First-principles data

When rhombohedral Mg3O12PbTi4 (space group R-3) is calculated with r2SCAN, the unit cell volume (hexagonal axes) is 1424 Å³ and the number of formula units Z is 6.
When Hf2ZrRh (space group P4/mmm) is calculated with rSCAN, the conventional cell volume is 78.42 Å³ and the number of atoms in the cell is 4.
When cubic Cd2NbO6Y (space group Fm-3m) is calculated with SevenNet-l3i5 (machine-learned potential), the volume of the unit cell is 589.5 Å³ and the number of atoms in the cell is 40.
We ran MACE-MPA-0 (machine-learned potential) on B2 CoFe and found that its cell volume V (Z = 1) is 23.33 Å³ and its volume per atom is 11.66 Å³.
When cinnabar-type mercury(II) selenide (space group P3221) is calculated with PBE+D3(BJ), the unit-cell volume (Z = 3) is 154.2 Å³.
We ran HSE06 on orthorhombic CdPt4Sc2Zn (space group Cmmm) and found that its unit-cell volume is 261.6 Å³ and its number of formula units Z is 2.
We ran PBEsol on orthorhombic AgPdScZn (space group Imm2) and found that its cell volume V is 129.4 Å³, its number of formula units Z is 2 and its volume per atom is 16.17 Å³.
We ran r2SCAN on cubic InMg7 (space group Fm-3m) and found that its unit-cell volume (Z = 4) is 719.0 Å³.